Simulation summary

tetragonal ordered BeSe0.25Te0.75 (space group P-4m2) / DFT (r2SCAN) / lattice constant a: 3.925 Å / lattice constant c: 11.05 Å / density: 4.854 g/cm³ / mean distance to the nearest neighbour: 2.385 Å / shortest distance from Te to its first shell of neighbours: 2.430 Å / longest distance from Te to its first shell of neighbours: 2.434 Å